Computed values

[LAK] PbSrRu2O6 in Fm-3m (remark: another spin order may be lower): magnetic moment = 4.13 μB per formula unit